Task: estimate the DFT-r2SCAN result for the (211) facet of Be16STe31Zn16 (space group Imm2).
Answer: E_surf 0.53 J/m²

Task: estimate the HSE12 result for Ag2AuSe4TiTl (space group P-42m).
Answer: average volume per atom 29.0 Å³/atom

Q: What does DFT-r2SCAN give for Cu2MnS3 (space group Fdd2)?
A: The density ρ is 4.23 g/cm³, the energy relative to the most stable decomposition products is 16 meV/atom, the cohesive energy (E_coh) is 3.86 eV atom⁻¹ and the density of states at the Fermi level is 0.46 per eV per atom.

Task: estimate the DFT-r2SCAN result for Cr2NiRh (space group Pmmn).
Answer: Drude plasma frequency 3.23 eV, root-mean-square Fermi velocity 2.44 ×10⁵ m/s, bulk resistivity × electron mean free path 13.3 ×10⁻¹⁶ Ω m², ωp,min 2.99 eV, largest principal plasma frequency 3.59 eV and electrical resistivity times electron mean free path (ρ·λ) for transport along the best axis 10.8 ×10⁻¹⁶ Ω m²

Task: estimate the DFT-r2SCAN result for Ba2F7Y (space group C2/c).
Answer: formation enthalpy -4.30 eV atom⁻¹

Task: estimate the DFT-HSE06 result for CeLi4Sc3Se8 (space group R-3m).
Answer: calculated band gap Eg 2.16 eV

Task: estimate the r2SCAN+rVV10 with HSE06 band edges result for antisite Cd on the Ag sublattice in AgCd2InS4 (space group I-42m).
Answer: E(1+/0) - E_VBM 1.74 eV and E_CBM - E(1+/0) 0.02 eV

Q: What does DFT-PBEsol give for Ga2O5Sr2 (space group Immm) (remark: doubtful)?
A: The directionally averaged hole effective mass (harmonic mean) is 1.791 m_e.

Task: estimate the r2SCAN+rVV10 with HSE06 band edges result for the RbErO2(10-14) [R-3m]/CsPbBr3(010) [Pnma] interface (remark: 4f levels left out).
Answer: valence band offset (RbErO2 relative to CsPbBr3) -0.902 eV and conduction band offset (RbErO2 relative to CsPbBr3) 2.52 eV

Task: estimate the r2SCAN shifted to the HSE06 gap+SOC result for Rb2YBiS4 (space group P2/m).
Answer: RI at 589 nm (close to the ab-plane normal) 2.53, refractive index n along [010] at λ = 589 nm 2.85 and index of refraction at 5° to the a-axis for a wavelength of 589 nm 2.85

Q: What does DFT-HSE06 give for AgCo2F8Ni (space group Cmmm)?
A: The calculated band gap Eg is 1.03 eV.

Q: What does r2SCAN+rVV10 give for Cl2F6Re (space group Pc)?
A: The average volume per atom is 17.8 Å³/atom.

Task: estimate the DFT-r2SCAN result for GaLaNiPd (space group R3m).
Answer: ε2 at 3 eV excluding the intraband (Drude) term 9.8 and ε2 at 5 eV excluding the intraband (Drude) term 5.9

Q: What does DFT-r2SCAN give for KCa7Si3O12F3 (space group P31c)?
A: The Vzz(K) is -0.092 ×10²¹ V/m², the asymmetry parameter of the electric field gradient at K is 0.00, the absolute value of eQV_zz/h at the potassium nucleus is 0.134 MHz, the highest pure quadrupole resonance frequency of potassium is 0.067 MHz, the Vzz(Si) is 1.06 ×10²¹ V/m² and the asymmetry parameter of the electric field gradient at Si is 0.35.

Q: What does DFT-r2SCAN give for the (11-1) facet of Al8NNa7O15Sr (space group P1) (remark: perhaps lowered by a distortion)?
A: The E_surf is 1.51 J/m².

Q: What does r2SCAN+rVV10 with HSE06 band edges give for Ti3AlN(111) [Pm-3m] deposited on Ba4Ta2O9(0001) [P6_3/m] (remark: this method failed a lab check: a barrier's change between two metals on one substrate)?
A: The electron Schottky barrier is 4.72 eV and the hole Schottky barrier is 0.88 eV.

Q: What does r2SCAN+rVV10 give for FrSb2Se4 (space group P-1)?
A: The energy above the convex hull is 0.0 meV/atom, the density ρ is 5.85 g/cm³ and the ΔEf with SOC is -0.590 eV atom⁻¹.

Q: What does r2SCAN+SOC give for Ba2GaGeN (space group P2_1/m) (remark: The undoped crystal's own electrons and holes change the coefficient by 10 μV/K or more up to 10¹⁹ per cm³ at 300 K, up to 10²⁰ at 600 K and up to 10²⁰ at 900 K, and the second set's often at heavier doping and lower temperature too. Those values hang on the gap, and on giving electrons and holes the same relaxation time. r2SCAN usually makes a gap too narrow. HSE06 gives these bands a gap of 0.37 eV)?
A: The intrinsic S at room temperature is 127 μV K⁻¹, the intrinsic S at 600 K is 79 μV K⁻¹ and the intrinsic S at 900 K is 56 μV K⁻¹.

Q: What does r2SCAN shifted to the HSE06 gap give for Sr2YBiCu2O7 (space group Ima2)?
A: The calculated blueshift of the absorption onset from the bandgap is 0.02 eV, the photon energy at which the direct absorption coefficient reaches 10 μm⁻¹ is 2.68 eV, the optical absorption coefficient for vertical transitions at a wavelength of 589 nm is 0.00 per μm and the limiting efficiency of a 0.5-micrometre-thick solar cell based on the direct absorption spectrum is 18.3 %.

Q: What does r2SCAN+rVV10 give for BAs(100) [F-43m] with a NbC(100) [Fm-3m] overlayer (remark: this method failed a lab check: work of separation)?
A: The ideal work of separation is 1.71 J/m².

Task: estimate the DFT-r2SCAN result for Ba3In2O11Zn5 (space group F-43m).
Answer: absolute value of eQV_zz/h at the indium nucleus 11.2 MHz and highest pure quadrupole resonance frequency of indium 1.87 MHz

Q: What does DFT-r2SCAN give for the (010) facet of GeMg40N32Zn7 (space group Imm2)?
A: The surface ionization potential is 3.34 eV.

Task: estimate the DFT-PBEsol result for AlAs (+3% uniaxial strain along [110], other dimensions held).
Answer: calculated Eg (direct) 1.562 eV
In the lab, unstrained AlAs (zinc blende, F-43m) shows a smallest direct gap of 3.03 eV (300 K).

Q: What does r2SCAN+rVV10 with HSE06 band edges give for the K2PtS2(011) [Immm]/Cu2ZnGeSe4(001) [I-42m] interface?
A: The valence band offset (K2PtS2 relative to Cu2ZnGeSe4) is -0.43 eV and the conduction band offset (K2PtS2 relative to Cu2ZnGeSe4) is 1.18 eV.

Q: What does r2SCAN+rVV10 give for Ti0.5Al0.3Hf0.2O1.85 glass (remark: a learned potential made the glass)?
A: The density ρ is 5.06 g/cm³.

Task: estimate the HSE06, on the structure from r2SCAN result for AlF5Sn (space group P2_12_12_1).
Answer: high-frequency dielectric constant (HSE06) 2.49

Q: What does r2SCAN+rVV10 with HSE06 band edges give for K(110) [Im-3m] deposited on NaHoS2(10-14) [R-3m] (remark: this method failed a lab check: a barrier's change between two metals on one substrate; 4f levels left out)?
A: The electron Schottky barrier is 0.109 eV and the hole Schottky barrier is 3.00 eV.

Task: estimate the DFT-HSE06 result for F10KYb3 (space group Fm-3m).
Answer: calculated band gap Eg 6.46 eV

Q: What does r2SCAN shifted to the HSE06 gap+SOC give for Se4Te2W3 (space group P-6m2)?
A: The long-wavelength refractive index is 3.58, the electronic part of the relative permittivity (εel) is 12.8, the index of refraction n for 589 nm light is 4.16, the birefringence in the long-wavelength limit is 0.774, the birefringence at a wavelength of 589 nm is 1.110 and the photon energy at which the direct absorption coefficient reaches 1 μm⁻¹ is 1.38 eV.

Q: What does DFT-r2SCAN give for Mg6ScS8 (space group Fm-3m)?
A: The average Bader charge of Mg is 1.71 e, the average Bader charge of Sc is 1.85 e and the average Bader charge of S is -1.51 e.

Task: estimate the DFT-r2SCAN result for CaF6Mg2 (space group P4_2/mnm).
Answer: bulk modulus B0 92 GPa

Q: What does DFT-r2SCAN give for ordered ScAs0.5P0.5 (space group P6_3/mmc)?
A: The real relative permittivity (n² − k²) at 633 nm is 9.5 and the imaginary part of the dielectric constant at a wavelength of 633 nm is 13.